{"compound": "URuAl", "space_group": "P-62m", "method": "DFT (r2SCAN)", "U 6d partial density of states at the Fermi level per eV per U atom": 0.63, "U 5f partial density of states at the Fermi level per eV per U atom": 1.46, "Ru 4d partial density of states at the Fermi level per eV per Ru atom": 0.47, "Al 3p partial density of states at the Fermi level per eV per Al atom": 0.33}
{"compound": "Eu₃Zr(PO₄)₄", "space_group": "Cm", "method": "DFT (r2SCAN)", "Eu 5d partial density of states at the Fermi level per eV per Eu atom": 0.014, "Eu 4f partial density of states at the Fermi level per eV per Eu atom": 4.45, "Zr 4d partial density of states at the Fermi level per eV per Zr atom": 0.005, "P 3p partial density of states at the Fermi level per eV per P atom": 0.003, "O 2p partial density of states at the Fermi level per eV per O atom": 0.023}
{"compound": "YMgSi₃", "space_group": "Cmcm", "method": "DFT (r2SCAN)", "Y 4d partial density of states at the Fermi level per eV per Y atom": 0.54, "Si 3p partial density of states at the Fermi level per eV per Si atom": 0.32}
{"compound": "SrPdZn₂Si", "space_group": "Imm2", "method": "DFT (r2SCAN)", "Sr 4d partial density of states at the Fermi level per eV per Sr atom": 0.59, "Pd 4d partial density of states at the Fermi level per eV per Pd atom": 0.26, "Zn 3d partial density of states at the Fermi level per eV per Zn atom": 0.012, "Si 3p partial density of states at the Fermi level per eV per Si atom": 0.59}
{"compound": "BaCu₃Al₂", "space_group": "Cmcm", "method": "DFT (r2SCAN)", "Ba 5d partial density of states at the Fermi level per eV per Ba atom": 0.83, "Cu 3d partial density of states at the Fermi level per eV per Cu atom": 0.10, "Al 3p partial density of states at the Fermi level per eV per Al atom": 0.50}
{"compound": "CaY2Co", "space_group": "P4/mmm", "method": "DFT (r2SCAN)", "Ca 3d partial density of states at the Fermi level per eV per Ca atom": 0.39, "Y 4d partial density of states at the Fermi level per eV per Y atom": 0.47, "Co 3d partial density of states at the Fermi level per eV per Co atom": 0.14}
{"compound": "Ca₂NiO₄", "space_group": "I4/mmm", "method": "r2SCAN+U", "Ca 3d partial density of states at the Fermi level per eV per Ca atom": 0.041, "Ni 3d partial density of states at the Fermi level per eV per Ni atom": 0.13, "O 2p partial density of states at the Fermi level per eV per O atom": 0.75}
{"compound": "Hg₂TeSe", "space_group": "P-4m2", "method": "r2SCAN+rVV10", "Hg 5d partial density of states at the Fermi level per eV per Hg atom": 0.001, "Te 5s partial density of states at the Fermi level per eV per Te atom": 0.00, "Te 5p partial density of states at the Fermi level per eV per Te atom": 0.015, "Se 4p partial density of states at the Fermi level per eV per Se atom": 0.010}
{"compound": "Ca₃Pt₄Zn₄", "space_group": "Immm", "method": "DFT (r2SCAN)", "Ca 3d partial density of states at the Fermi level per eV per Ca atom": 0.26, "Pt 5d partial density of states at the Fermi level per eV per Pt atom": 0.19, "Zn 3d partial density of states at the Fermi level per eV per Zn atom": 0.008}
{"compound": "Fe₃GaAl₂", "space_group": "Pmmm", "method": "DFT (r2SCAN)", "Fe 3d partial density of states at the Fermi level per eV per Fe atom": 0.34, "Ga 4s partial density of states at the Fermi level per eV per Ga atom": 0.010, "Ga 4p partial density of states at the Fermi level per eV per Ga atom": 0.056, "Al 3p partial density of states at the Fermi level per eV per Al atom": 0.065}
{"compound": "La₅AuGe₂", "space_group": "I4/mcm", "method": "DFT (r2SCAN)", "La 5d partial density of states at the Fermi level per eV per La atom": 0.70, "La 4f partial density of states at the Fermi level per eV per La atom": 0.10, "Au 5d partial density of states at the Fermi level per eV per Au atom": 0.042, "Ge 4s partial density of states at the Fermi level per eV per Ge atom": 0.021, "Ge 4p partial density of states at the Fermi level per eV per Ge atom": 0.17}
{"compound": "CaSc₂Pd₄Ge₄", "space_group": "Immm", "method": "DFT (r2SCAN)", "Ca 3d partial density of states at the Fermi level per eV per Ca atom": 0.20, "Sc 3d partial density of states at the Fermi level per eV per Sc atom": 0.42, "Pd 4d partial density of states at the Fermi level per eV per Pd atom": 0.17, "Ge 4s partial density of states at the Fermi level per eV per Ge atom": 0.012, "Ge 4p partial density of states at the Fermi level per eV per Ge atom": 0.32}
{"compound": "Zr₂Au₆In", "space_group": "C2/m", "method": "DFT (r2SCAN)", "Zr 4d partial density of states at the Fermi level per eV per Zr atom": 0.66, "Au 5d partial density of states at the Fermi level per eV per Au atom": 0.056, "In 5s partial density of states at the Fermi level per eV per In atom": 0.052, "In 5p partial density of states at the Fermi level per eV per In atom": 0.14}
{"compound": "Li(O₂)₄", "space_group": "R-3m", "method": "r2SCAN+rVV10", "O 2p partial density of states at the Fermi level per eV per O atom": 0.029}
{"compound": "IrCuGaAl", "space_group": "Cmme", "method": "DFT (r2SCAN)", "Ir 5d partial density of states at the Fermi level per eV per Ir atom": 0.15, "Cu 3d partial density of states at the Fermi level per eV per Cu atom": 0.010, "Ga 4s partial density of states at the Fermi level per eV per Ga atom": 0.006, "Ga 4p partial density of states at the Fermi level per eV per Ga atom": 0.070, "Al 3p partial density of states at the Fermi level per eV per Al atom": 0.039}
{"compound": "CaInSnBi", "space_group": "Pmmm", "method": "r2SCAN+rVV10", "Ca 3d partial density of states at the Fermi level per eV per Ca atom": 0.28, "In 5s partial density of states at the Fermi level per eV per In atom": 0.16, "In 5p partial density of states at the Fermi level per eV per In atom": 0.30, "Sn 5s partial density of states at the Fermi level per eV per Sn atom": 0.059, "Sn 5p partial density of states at the Fermi level per eV per Sn atom": 0.51, "Bi 6s partial density of states at the Fermi level per eV per Bi atom": 0.045}
{"compound": "La₄AuZn", "space_group": "Pnma", "method": "DFT (r2SCAN)", "La 5d partial density of states at the Fermi level per eV per La atom": 1.07, "La 4f partial density of states at the Fermi level per eV per La atom": 0.12, "Au 5d partial density of states at the Fermi level per eV per Au atom": 0.076, "Zn 3d partial density of states at the Fermi level per eV per Zn atom": 0.016}
{"compound": "Bi₂InO₆", "space_group": "P321", "method": "DFT (r2SCAN)", "Bi 6s partial density of states at the Fermi level per eV per Bi atom": 0.22, "Bi 6p partial density of states at the Fermi level per eV per Bi atom": 0.029, "In 5s partial density of states at the Fermi level per eV per In atom": 0.008, "In 5p partial density of states at the Fermi level per eV per In atom": 0.018, "O 2p partial density of states at the Fermi level per eV per O atom": 0.19}
{"compound": "Ca4In2Ga", "space_group": "R-3m", "method": "DFT (r2SCAN)", "Ca 3d partial density of states at the Fermi level per eV per Ca atom": 0.33, "In 5s partial density of states at the Fermi level per eV per In atom": 0.007, "In 5p partial density of states at the Fermi level per eV per In atom": 1.25, "Ga 4s partial density of states at the Fermi level per eV per Ga atom": 0.12, "Ga 4p partial density of states at the Fermi level per eV per Ga atom": 0.13}
{"compound": "Pd9PtSb2", "space_group": "P4/mmm", "method": "DFT (r2SCAN)", "Pd 4d partial density of states at the Fermi level per eV per Pd atom": 0.50, "Pt 5d partial density of states at the Fermi level per eV per Pt atom": 1.07, "Sb 5s partial density of states at the Fermi level per eV per Sb atom": 0.11, "Sb 5p partial density of states at the Fermi level per eV per Sb atom": 0.29}
{"compound": "Ba2Pt6ZnSi", "space_group": "R-3m", "method": "DFT (r2SCAN)", "Ba 5d partial density of states at the Fermi level per eV per Ba atom": 0.13, "Pt 5d partial density of states at the Fermi level per eV per Pt atom": 0.17, "Zn 3d partial density of states at the Fermi level per eV per Zn atom": 0.008, "Si 3p partial density of states at the Fermi level per eV per Si atom": 0.21}
{"compound": "NbFeAl", "space_group": "Amm2", "method": "DFT (r2SCAN)", "Nb 4d partial density of states at the Fermi level per eV per Nb atom": 0.81, "Fe 3d partial density of states at the Fermi level per eV per Fe atom": 0.60, "Al 3p partial density of states at the Fermi level per eV per Al atom": 0.14}
{"compound": "PtAsO₄", "space_group": "I4₁md", "method": "DFT (r2SCAN)", "Pt 5d partial density of states at the Fermi level per eV per Pt atom": 0.59, "As 4s partial density of states at the Fermi level per eV per As atom": 0.18, "As 4p partial density of states at the Fermi level per eV per As atom": 0.060, "O 2p partial density of states at the Fermi level per eV per O atom": 0.12}
{"compound": "Ca₃Ag₃Au", "space_group": "R-3", "method": "DFT (r2SCAN)", "Ca 3d partial density of states at the Fermi level per eV per Ca atom": 0.36, "Ag 4d partial density of states at the Fermi level per eV per Ag atom": 0.022, "Au 5d partial density of states at the Fermi level per eV per Au atom": 0.039}